DFT results

PET-OMAD predicts that AlNbRu2 (Fm-3m, No. 225) has a thermal pressure coefficient at 300 K from a machine-learning potential of 4.43 MPa/K. PET-OMAD predicts that half-Heusler PtMgSb has a thermal pressure coefficient at 300 K from a machine-learning potential of 3.63 MPa/K. PET-OMat gives Os2PrB2 (Fddd, No. 70) a thermal pressure coefficient at 300 K from a machine-learning potential of 1.68 MPa/K. PET-OMAD gives PbBa8Ge3 (Pm, No. 6) a thermal pressure coefficient at 300 K from a machine-learning potential of 1.15 MPa/K. PET-OMat gives RuYSi3 (I4mm, No. 107) a thermal pressure coefficient at 300 K from a machine-learning potential of 3.71 MPa/K. PET-OMat gives MnNi3O4 (R-3m, No. 166) a thermal pressure coefficient at 300 K from a machine-learning potential of 5.67 MPa/K. PET-OMAD predicts that ZrNbSi (I4/mmm) has a thermal pressure coefficient at 300 K from a machine-learning potential of 3.17 MPa/K. PET-OMat gives NiAs2O6 (P-31m, No. 162) a thermal pressure coefficient at 300 K from a machine-learning potential of 3.74 MPa/K.